## VMn2B4 (Immm), j: 0.4, double counting: fixed, bands: pbesol, kelvin: 600
PBEsol+DMFT at 600 K with J = 0.4 eV and a fixed double counting results
smaller of the magnetic-ion shares of the valence and conduction band edge states in DMFT, taken as 0 when no gap exists or a wide band sets it: 0.00 %

## YMg2Au2Zn2 (R-3m)
r²SCAN results
bandwidth of hyperbolic dispersion: 0.00 eV
average interband ε₂ between 800 and 2500 nm: 41

## Y5As2O10Br (C2/m)
r²SCAN results
remark: has imaginary modes; without LO-TO splitting
maximum zone-center phonon frequency (no LO-TO splitting): 771 cm-1

## K3O(NO2) (I4cm)
r²SCAN results
bulk modulus K: 25 GPa